Simulation summary

monoclinic TaNiSe3 (space group #11) by r2SCAN+rVV10 → field gradient Vzz (Ni) -3.59 ×10²¹ V/m², field gradient's asymmetry (Ni) 0.13, quadrupole coupling size (Ni) 14.1 MHz, highest NQR line (Ni) 7.06 MHz, field gradient Vzz (Ta) 16.5 ×10²¹ V/m², field gradient's asymmetry (Ta) 0.42
Zr2Ta4Al3C3 (space group C2/c) by DFT (r2SCAN) → field gradient Vzz (Zr) 4.45 ×10²¹ V/m², field gradient's asymmetry (Zr) 0.34, quadrupole coupling size (Zr) 19.0 MHz, highest NQR line (Zr) 5.56 MHz